Simulation summary

HSE06 with spin–orbit coupling predicts that 2H-MoTe2 (P63/mmc) has a undoped Seebeck coefficient (600 K) of -332 μV/K and a undoped Seebeck coefficient (900 K) of -232 μV/K.
r2SCAN with spin–orbit coupling predicts that AgSbS (Pnma) (remark: The undoped crystal's own electrons and holes change the coefficient by 10 μV/K or more up to 10¹⁸ per cm³ at 300 K, up to 10¹⁹ at 600 K and up to 10²⁰ at 900 K, and the second set's often at heavier doping and lower temperature too. Those values, of which some even have their sign reversed, hang on the gap, and on giving electrons and holes the same relaxation time. r2SCAN usually makes a gap too narrow) has a undoped Seebeck coefficient (a, 300 K) of 185 μV/K, a undoped Seebeck coefficient (a, 600 K) of 155 μV/K, a undoped Seebeck coefficient (a, 900 K) of 128 μV/K, a undoped Seebeck coefficient (b, 600 K) of -110 μV/K and a undoped Seebeck coefficient (b, 900 K) of -138 μV/K.
r2SCAN with spin–orbit coupling predicts that Ba2Cd2As3 (C2/m) (remark: The undoped crystal's own electrons and holes change the coefficient by 10 μV/K or more up to 10¹⁹ per cm³ at 600 K and up to 10¹⁹ at 900 K, and the second set's often at heavier doping and lower temperature too. Those values, of which some even have their sign reversed, hang on the gap, and on giving electrons and holes the same relaxation time. r2SCAN usually makes a gap too narrow. HSE06 gives these bands a gap of 0.65 eV) has a undoped Seebeck coefficient (third, 300 K) of -247 μV/K, a undoped Seebeck coefficient (third, 600 K) of -166 μV/K and a undoped Seebeck coefficient (third, 900 K) of -136 μV/K.
r2SCAN with spin–orbit coupling predicts that SbAsTeSe2 (R3m) (remark: The undoped crystal's own electrons and holes change the coefficient by 10 μV/K or more up to 10¹⁹ per cm³ at 600 K and up to 10²⁰ at 900 K, and the second set's often at heavier doping and lower temperature too. Those values hang on the gap, and on giving electrons and holes the same relaxation time. r2SCAN usually makes a gap too narrow. HSE06 gives these bands a gap of 0.32 eV) has a undoped Seebeck coefficient (a, 300 K) of -156 μV/K, a undoped Seebeck coefficient (a, 600 K) of -65 μV/K, a undoped Seebeck coefficient (a, 900 K) of -48 μV/K, a undoped Seebeck coefficient (c, 300 K) of 115 μV/K, a undoped Seebeck coefficient (c, 600 K) of 199 μV/K and a undoped Seebeck coefficient (c, 900 K) of 171 μV/K.
HSE06 with spin–orbit coupling gives B20 RuGe (P213) a undoped Seebeck coefficient (300 K) of 109 μV/K, a undoped Seebeck coefficient (600 K) of 52 μV/K and a undoped Seebeck coefficient (900 K) of 44 μV/K.
HSE06 with spin–orbit coupling gives ordered Sb2Se1.5S1.5 (Pmc21) a undoped Seebeck coefficient (a, 900 K) of -626 μV/K, a undoped Seebeck coefficient (b, 900 K) of -60 μV/K and a undoped Seebeck coefficient (c, 900 K) of 29 μV/K.
HSE06 with spin–orbit coupling gives BiInS3 (P21/m) a undoped Seebeck coefficient (900 K) of -214 μV/K.
r2SCAN with spin–orbit coupling predicts that AgPt2S4 (P2/m) (remark: The undoped crystal's own electrons and holes change the coefficient by 10 μV/K or more up to 10¹⁸ per cm³ at 600 K and up to 10¹⁹ at 900 K, and the second set's often at heavier doping and lower temperature too. Those values, of which some even have their sign reversed, hang on the gap, and on giving electrons and holes the same relaxation time. r2SCAN usually makes a gap too narrow. HSE06 gives these bands a gap of 1.12 eV) has a undoped Seebeck coefficient (300 K) of -350 μV/K, a undoped Seebeck coefficient (600 K) of -204 μV/K and a undoped Seebeck coefficient (900 K) of -183 μV/K.
r2SCAN with spin–orbit coupling gives MgGe2Se3 (Immm) (remark: The undoped crystal's own electrons and holes change the coefficient by 10 μV/K or more up to 10¹⁹ per cm³ at 900 K, and the second set's often at heavier doping and lower temperature too. Those values hang on the gap, and on giving electrons and holes the same relaxation time. r2SCAN usually makes a gap too narrow. HSE06 gives these bands a gap of 0.88 eV) a undoped Seebeck coefficient (600 K) of -59 μV/K and a undoped Seebeck coefficient (900 K) of -47 μV/K.
r2SCAN with spin–orbit coupling predicts that ordered Mg0.2Zn0.8O (P3m1) has a undoped Seebeck coefficient (900 K) of -633 μV/K.
r2SCAN with spin–orbit coupling gives KC3O4N3 (C2/m) (remark: The undoped crystal's own electrons and holes change the coefficient by 10 μV/K or more up to 10¹⁸ per cm³ at 900 K, and the second set's often at heavier doping and lower temperature too. Those values hang on the gap, and on giving electrons and holes the same relaxation time. r2SCAN usually makes a gap too narrow. HSE06 gives these bands a gap of 1.61 eV) a undoped Seebeck coefficient (600 K) of 128 μV/K and a undoped Seebeck coefficient (900 K) of 112 μV/K.
r2SCAN with spin–orbit coupling gives NdCuOTe (P4/nmm) a undoped Seebeck coefficient (a, 900 K) of 360 μV/K and a undoped Seebeck coefficient (c, 900 K) of -874 μV/K.
r2SCAN with spin–orbit coupling gives HgGa4As4S (R3m) (remark: The undoped crystal's own electrons and holes change the coefficient by 10 μV/K or more up to 10¹⁸ per cm³ at 900 K, and the second set's often at heavier doping and lower temperature too. Those values hang on the gap, and on giving electrons and holes the same relaxation time. r2SCAN usually makes a gap too narrow. HSE06 gives these bands a gap of 1.01 eV) a undoped Seebeck coefficient (a, 300 K) of -577 μV/K, a undoped Seebeck coefficient (a, 600 K) of -338 μV/K, a undoped Seebeck coefficient (a, 900 K) of -230 μV/K, a undoped Seebeck coefficient (c, 300 K) of -972 μV/K, a undoped Seebeck coefficient (c, 600 K) of -515 μV/K and a undoped Seebeck coefficient (c, 900 K) of -358 μV/K.
r2SCAN with spin–orbit coupling predicts that NbIrGe (Pnma) (remark: The undoped crystal's own electrons and holes change the coefficient by 10 μV/K or more up to 10²¹ per cm³ at 300 K, up to 10²¹ at 600 K and up to 10²¹ at 900 K, and the second set's often at heavier doping and lower temperature too. Those values, of which some even have their sign reversed, hang on the overlap, and on giving electrons and holes the same relaxation time) has a undoped Seebeck coefficient (a, 300 K) of -6 μV/K, a undoped Seebeck coefficient (a, 600 K) of -6 μV/K, a undoped Seebeck coefficient (a, 900 K) of -2 μV/K, a undoped Seebeck coefficient (b, 300 K) of -4 μV/K, a undoped Seebeck coefficient (b, 600 K) of -9 μV/K and a undoped Seebeck coefficient (b, 900 K) of -12 μV/K.
r2SCAN with spin–orbit coupling predicts that In2GeS4 (C2/m) (remark: The undoped crystal's own electrons and holes change the coefficient by 10 μV/K or more up to 10¹⁹ per cm³ at 900 K, and the second set's often at heavier doping and lower temperature too. Those values hang on the gap, and on giving electrons and holes the same relaxation time. r2SCAN usually makes a gap too narrow. HSE06 gives these bands a gap of 1.15 eV) has a undoped Seebeck coefficient (best conducting, 600 K) of -86 μV/K, a undoped Seebeck coefficient (best conducting, 900 K) of -31 μV/K, a undoped Seebeck coefficient (second, 600 K) of 72 μV/K, a undoped Seebeck coefficient (second, 900 K) of 43 μV/K, a undoped Seebeck coefficient (third, 600 K) of -566 μV/K and a undoped Seebeck coefficient (third, 900 K) of -408 μV/K.
r2SCAN with spin–orbit coupling predicts that Sc2O2Se (P63/mmc) has a undoped Seebeck coefficient (a, 900 K) of 154 μV/K and a undoped Seebeck coefficient (c, 900 K) of -675 μV/K.
HSE06 with spin–orbit coupling predicts that CdGa4Sb4S (R3m) has a undoped Seebeck coefficient (a, 300 K) of -79 μV/K, a undoped Seebeck coefficient (a, 600 K) of -77 μV/K, a undoped Seebeck coefficient (a, 900 K) of -87 μV/K, a undoped Seebeck coefficient (c, 300 K) of -1025 μV/K, a undoped Seebeck coefficient (c, 600 K) of -572 μV/K and a undoped Seebeck coefficient (c, 900 K) of -423 μV/K.